crystal	symmetry	functional	result
Co2HfIn	P4/mmm	DFT-r2SCAN	formation energy per atom -0.21 eV atom⁻¹
GeSb4Se4	P-3m1	r2SCAN+D4	cell volume per atom 27.9 Å³/atom
Cu on ZnTe(110)	-	DFT-r2SCAN	γ_int 1.07 J/m2
In4Sc6AuAg4Li5O20	C2/m	DFT-r2SCAN	elastic shear modulus 40 GPa; Young's modulus (Y) 107 GPa